r²SCAN run on Rb2AmTa2O7 (space group No. 139) finished: Ta quadrupolar coupling magnitude = 1545 MHz, frequency of the uppermost Ta NQR line = 331 MHz
r²SCAN run on BaThV2O8 (space group P-3m1) finished: energy above hull (E_hull) = 56 meV atom⁻¹, cohesive energy of the solid = 6.49 eV atom⁻¹, mass density = 4.51 g/cm^3, E_form (SOC) = -3.152 eV atom⁻¹
SevenNet-0 (machine-learned potential) run on Sc4Ag2CuAl (space group No. 166) finished: average volume per atom = 19 Å³/atom
r²SCAN run on YPdGa2Al4 (space group P4/mmm) finished: B_0 = 100 GPa